First-principles data

formula; space group; method; result
GdK3As2S8; C2/c, No. 15; r2SCAN+rVV10; "occupied As 4s band centre relative to the VBM -12.92 eV; As 4p electron count per atom (filled states) 2.7; S 3p electron count per atom (filled states) 4.7; occupied S 3p band centre relative to the VBM -1.92 eV"
FeCe2BaS5; I4/mcm, No. 140; DFT (r2SCAN); "occupied Fe 3d band centre relative to the VBM -3.64 eV; S 3p electron count per atom (filled states) 4.8; occupied S 3p band centre relative to the VBM -3.39 eV"
LaI2Cl; Cmcm, No. 63; r2SCAN+rVV10; occupied Cl 3p band centre relative to the VBM -2.67 eV
Rb5AsS4Cl2; Amm2, No. 38; r2SCAN+rVV10; "occupied S 3p band centre relative to the VBM -1.31 eV; Cl 3p electron count per atom (filled states) 5.8; occupied Cl 3p band centre relative to the VBM -2.21 eV"
VSbS3; Pnma, No. 62; r2SCAN+rVV10; occupied S 3p band centre relative to the VBM -3.56 eV
CuLaSe2; P21/c, No. 14; DFT (r2SCAN); occupied Se 4p band centre relative to the VBM -2.91 eV
CsGaCl3; P-1; r2SCAN+rVV10; occupied Cl 3p band centre relative to the VBM -2.06 eV
TlCuSb2S4; Cmcm; DFT (r2SCAN); "occupied Sb 5s band centre relative to the VBM -8.58 eV; Sb 5p electron count per atom (filled states) 2.3; S 3p electron count per atom (filled states) 4.7; occupied S 3p band centre relative to the VBM -3.38 eV"
AgPH2Se4; P1, No. 1; DFT (r2SCAN); occupied Se 4p band centre relative to the VBM -2.70 eV
BiEuCa2Na3Sb2; Amm2, No. 38; r2SCAN+rVV10; "occupied Bi 6p band centre relative to the VBM -2.04 eV; Sb 5s electron count per atom (filled states) 1.7; occupied Sb 5s band centre relative to the VBM -9.06 eV; Sb 5p electron count per atom (filled states) 4.6; occupied Sb 5p band centre relative to the VBM -2.16 eV"
Th2Cs2Se5; Cmce, No. 64; r2SCAN+rVV10; occupied Se 4p band centre relative to the VBM -1.87 eV
Tl3I2Br; Immm, No. 71; r2SCAN+rVV10; occupied Br 4p band centre relative to the VBM -2.18 eV
AcAg5S4; P-1; DFT (r2SCAN); occupied S 3p band centre relative to the VBM -3.04 eV
CeHBr2; R3m; r2SCAN+rVV10; occupied Br 4p band centre relative to the VBM -3.65 eV
AlTeI; C2/m; r2SCAN+rVV10; occupied I 5p band centre relative to the VBM -1.67 eV
CeK2Cl8; C2/m, No. 12; r2SCAN+rVV10; occupied Cl 3p band centre relative to the VBM -1.34 eV
K2ZrTe3; P21/c; r2SCAN+rVV10; occupied Te 5p band centre relative to the VBM -1.69 eV
PuSrCsCl6; P-31c, No. 163; r2SCAN+U; occupied Cl 3p band centre relative to the VBM -2.65 eV
TlK3Br4; I4/mmm, No. 139; r2SCAN+rVV10; occupied Br 4p band centre relative to the VBM -1.88 eV
CuLuBaTe2Se; Cmcm, No. 63; r2SCAN+rVV10; occupied Se 4p band centre relative to the VBM -3.40 eV
AgGaSeS; I212121; DFT (r2SCAN); "occupied Se 4p band centre relative to the VBM -2.73 eV; S 3p electron count per atom (filled states) 4.7; occupied S 3p band centre relative to the VBM -3.20 eV"
CsKB2Br8; P-3; r2SCAN+rVV10; occupied Br 4p band centre relative to the VBM -1.42 eV